Q: What does DFT-r2SCAN give for Ba₃Rh₄Ge₄ (space group I-43m)?
A: The Ba 5d contribution to N(EF) in states per eV per Ba atom is 0.36, the Rh 4d contribution to N(EF) in states per eV per Rh atom is 0.49, the Ge 4s contribution to N(EF) in states per eV per Ge atom is 0.049 and the Ge 4p contribution to N(EF) in states per eV per Ge atom is 0.39.

Task: estimate the r²SCAN+rVV10 result for Tl₂SnTeSe (space group P2₁/m).
Answer: Se 4p contribution to N(EF) in states per eV per Se atom 0.020

Task: estimate the DFT-r2SCAN result for AgInGa (space group F-43m).
Answer: Ag 4d contribution to N(EF) in states per eV per Ag atom 0.054, In 5s contribution to N(EF) in states per eV per In atom 0.083, In 5p contribution to N(EF) in states per eV per In atom 0.33, Ga 4s contribution to N(EF) in states per eV per Ga atom 0.076 and Ga 4p contribution to N(EF) in states per eV per Ga atom 0.38

Task: estimate the DFT-r2SCAN result for Y₆AgAu₅ (space group Cmmm).
Answer: Y 4d contribution to N(EF) in states per eV per Y atom 0.70, Ag 4d contribution to N(EF) in states per eV per Ag atom 0.059 and Au 5d contribution to N(EF) in states per eV per Au atom 0.081

Q: What does DFT-r2SCAN give for Sc₄Zn₃Ge (space group R-3m)?
A: The Sc 3d contribution to N(EF) in states per eV per Sc atom is 1.20, the Zn 3d contribution to N(EF) in states per eV per Zn atom is 0.020, the Ge 4s contribution to N(EF) in states per eV per Ge atom is 0.022 and the Ge 4p contribution to N(EF) in states per eV per Ge atom is 0.055.

Q: What does DFT-r2SCAN give for LaZn₁₁ (space group I4₁/amd)?
A: The La 5d contribution to N(EF) in states per eV per La atom is 0.78, the La 4f contribution to N(EF) in states per eV per La atom is 0.13 and the Zn 3d contribution to N(EF) in states per eV per Zn atom is 0.007.

Task: estimate the DFT-r2SCAN result for TaV₆Ru₅ (space group Immm).
Answer: Ta 5d contribution to N(EF) in states per eV per Ta atom 0.26, V 3d contribution to N(EF) in states per eV per V atom 1.29 and Ru 4d contribution to N(EF) in states per eV per Ru atom 0.47

Task: estimate the DFT-r2SCAN result for Tb3Co3Ga (space group Cmcm).
Answer: Tb 5d contribution to N(EF) in states per eV per Tb atom 0.46, Co 3d contribution to N(EF) in states per eV per Co atom 0.48, Ga 4s contribution to N(EF) in states per eV per Ga atom 0.021 and Ga 4p contribution to N(EF) in states per eV per Ga atom 0.45

Q: What does DFT-r2SCAN give for RuIr₃ (space group Pm-3m)?
A: The Ru 4d contribution to N(EF) in states per eV per Ru atom is 1.05 and the Ir 5d contribution to N(EF) in states per eV per Ir atom is 0.69.

Task: estimate the DFT-r2SCAN result for LuHfH₄ (space group P4/mmm).
Answer: Lu 5d contribution to N(EF) in states per eV per Lu atom 0.32, Lu 4f contribution to N(EF) in states per eV per Lu atom 0.001, Hf 5d contribution to N(EF) in states per eV per Hf atom 0.36 and H 1s contribution to N(EF) in states per eV per H atom 0.002

Task: estimate the r²SCAN+rVV10 result for La8Bi3As3 (space group C2).
Answer: La 5d contribution to N(EF) in states per eV per La atom 1.13, La 4f contribution to N(EF) in states per eV per La atom 0.11, Bi 6s contribution to N(EF) in states per eV per Bi atom 0.008, Bi 6p contribution to N(EF) in states per eV per Bi atom 0.12, As 4s contribution to N(EF) in states per eV per As atom 0.006 and As 4p contribution to N(EF) in states per eV per As atom 0.10

Q: What does DFT-r2SCAN give for ZrCo₄Pt (space group F-43m)?
A: The Zr 4d contribution to N(EF) in states per eV per Zr atom is 0.75, the Co 3d contribution to N(EF) in states per eV per Co atom is 1.27 and the Pt 5d contribution to N(EF) in states per eV per Pt atom is 0.55.

Q: What does DFT-r2SCAN give for LaCoAl₃ (space group Pnma)?
A: The La 5d contribution to N(EF) in states per eV per La atom is 0.71, the La 4f contribution to N(EF) in states per eV per La atom is 0.094, the Co 3d contribution to N(EF) in states per eV per Co atom is 0.84 and the Al 3p contribution to N(EF) in states per eV per Al atom is 0.29.

Task: estimate the DFT-r2SCAN result for NiRuZnGa (space group Pmmm).
Answer: Ni 3d contribution to N(EF) in states per eV per Ni atom 0.36, Ru 4d contribution to N(EF) in states per eV per Ru atom 0.78, Zn 3d contribution to N(EF) in states per eV per Zn atom 0.030, Ga 4s contribution to N(EF) in states per eV per Ga atom 0.017 and Ga 4p contribution to N(EF) in states per eV per Ga atom 0.13

Task: estimate the DFT-r2SCAN result for CoNi₅Ga₂ (space group Pbam).
Answer: Co 3d contribution to N(EF) in states per eV per Co atom 0.70, Ni 3d contribution to N(EF) in states per eV per Ni atom 0.59, Ga 4s contribution to N(EF) in states per eV per Ga atom 0.11 and Ga 4p contribution to N(EF) in states per eV per Ga atom 0.15

Task: estimate the DFT-r2SCAN result for Ba4Au9Al13 (space group P-6m2).
Answer: Ba 5d contribution to N(EF) in states per eV per Ba atom 0.54, Au 5d contribution to N(EF) in states per eV per Au atom 0.087 and Al 3p contribution to N(EF) in states per eV per Al atom 0.41

Q: What does DFT-r2SCAN give for Cu₅Au₂Ga₂ (space group P-1)?
A: The Cu 3d contribution to N(EF) in states per eV per Cu atom is 0.079, the Au 5d contribution to N(EF) in states per eV per Au atom is 0.078, the Ga 4s contribution to N(EF) in states per eV per Ga atom is 0.072 and the Ga 4p contribution to N(EF) in states per eV per Ga atom is 0.40.

Task: estimate the r²SCAN+rVV10 result for Tb₄SiBr₆ (space group Pbam).
Answer: Tb 5d contribution to N(EF) in states per eV per Tb atom 0.70, Si 3p contribution to N(EF) in states per eV per Si atom 0.054 and Br 4p contribution to N(EF) in states per eV per Br atom 0.038

Q: What does DFT-r2SCAN give for CaRh₅P₂ (space group Immm)?
A: The Ca 3d contribution to N(EF) in states per eV per Ca atom is 0.13, the Rh 4d contribution to N(EF) in states per eV per Rh atom is 0.55 and the P 3p contribution to N(EF) in states per eV per P atom is 0.19.

Task: estimate the DFT-r2SCAN result for La2Ir4AgGe3 (space group P-4m2).
Answer: La 5d contribution to N(EF) in states per eV per La atom 0.51, La 4f contribution to N(EF) in states per eV per La atom 0.084, Ir 5d contribution to N(EF) in states per eV per Ir atom 0.43, Ag 4d contribution to N(EF) in states per eV per Ag atom 0.094, Ge 4s contribution to N(EF) in states per eV per Ge atom 0.059 and Ge 4p contribution to N(EF) in states per eV per Ge atom 0.35

Task: estimate the DFT-r2SCAN result for LuCoGa₅ (space group P4/mmm).
Answer: Lu 5d contribution to N(EF) in states per eV per Lu atom 0.28, Lu 4f contribution to N(EF) in states per eV per Lu atom 0.004, Co 3d contribution to N(EF) in states per eV per Co atom 0.51, Ga 4s contribution to N(EF) in states per eV per Ga atom 0.029 and Ga 4p contribution to N(EF) in states per eV per Ga atom 0.16

Task: estimate the DFT-r2SCAN result for Pt₃Ag₂ (space group I4/mmm).
Answer: Pt 5d contribution to N(EF) in states per eV per Pt atom 1.37 and Ag 4d contribution to N(EF) in states per eV per Ag atom 0.070

Task: estimate the r²SCAN+U result for Sr3LaMn4O12 (space group Im-3m).
Answer: Sr 4d contribution to N(EF) in states per eV per Sr atom 0.001, La 5d contribution to N(EF) in states per eV per La atom 0.001, La 4f contribution to N(EF) in states per eV per La atom 0.00, Mn 3d contribution to N(EF) in states per eV per Mn atom 0.30 and O 2p contribution to N(EF) in states per eV per O atom 0.043